First-principles data

Rb2KIrBr6 (Fm-3m) by AM05 → volume 34.9 Å³ per atom